{"compound": "film of Ni(001) on KCl(110) (rock salt type)", "method": "r²SCAN+rVV10", "film–substrate separation [Å]": 2.25}
{"compound": "film of Ti(0001) on KBr(001) (rock salt type)", "method": "r²SCAN+rVV10", "film–substrate separation [Å]": 2.22}
{"compound": "film of Rh(001) on Si-terminated La2SiO5(010) (X1 oxyorthosilicate type)", "method": "r²SCAN+rVV10", "film–substrate separation [Å]": 1.83}
{"compound": "V(110) on ZrO2(−111) (baddeleyite structure)", "method": "r²SCAN+rVV10", "film–substrate separation [Å]": 1.28}
{"compound": "film of Sn(100) on YSi(010) (CrB type)", "method": "r²SCAN+rVV10", "film–substrate separation [Å]": 2.53}
{"compound": "1L-MoSSe (Se side down)/TaN(100) interface", "method": "r²SCAN+rVV10", "vertical separation dz at the interface [Å]": 2.79, "contact work function [eV]": 3.12, "shift of the vacuum level caused by the 2D overlayer [eV]": 1.69}
{"compound": "1L-α-In2Se3 (octahedral In down)/TaN(100) interface", "method": "r²SCAN+rVV10", "remark": "the sheet didn't stay whole", "vertical separation dz at the interface [Å]": 2.548, "contact work function [eV]": 3.145, "shift of the vacuum level caused by the 2D overlayer [eV]": 1.203}
{"compound": "film of CuZn(110) on YVO4(110) (zircon type)", "method": "r²SCAN+rVV10", "film–substrate separation [Å]": 2.03}
{"compound": "film of Au(001) on Al-terminated AlB2(10−14) (aluminium diboride type)", "method": "r²SCAN+rVV10", "film–substrate separation [Å]": 0.64}
{"compound": "film of Ni(111) on WO3(001) (monoclinic tungsten trioxide type)", "method": "r²SCAN+rVV10", "film–substrate separation [Å]": 1.37}
{"compound": "Ag(111) on Ga2O3(01−12) (corundum structure)", "method": "r²SCAN+rVV10", "film–substrate separation [Å]": 2.20}
{"compound": "film of CuAu(101) on TaN(110) (rock salt structure)", "method": "r²SCAN+rVV10", "film–substrate separation [Å]": 2.06}